Computed values

When CdMgCs2F6 [No. 225] is calculated with r2SCAN, the formation enthalpy is -3.11 eV/atom. When RhPS4 [No. 2] is calculated with r²SCAN+rVV10, the volume per atom is 21.5 A^3/atom. We ran r2SCAN on Sr2Pd3Zn4Al [P-4m2] and found that its ε″ (interband, 0.5 eV) is 80, its ε″ (interband, 0.75 eV) is 64, its ε″ (interband, 1 eV) is 38, its ε″ (interband, 1.25 eV) is 21, its ε″ (interband, 1.5 eV) is 20 and its ε″ (interband, 2 eV) is 12. When PbTlCsF4 [No. 107] is calculated with r2SCAN, the electron occupation of the 6s subshell per lead atom is 1.8, the occupied Pb 6s band center relative to the valence band maximum is -5.28 eV, the electron occupation of the 6p subshell per lead atom is 0.8, the occupied Pb 6p band center relative to the valence band maximum is -4.23 eV, the electron occupation of the 2p subshell per fluorine atom is 5.7 and the occupied F 2p band center relative to the valence band maximum is -3.33 eV.